crystal & symmetry & functional & remark & total spin moment [μB per formula unit] \\
\hline
NiIn2S4 & Fd-3m & PBE & not the ground state & 1.71 \\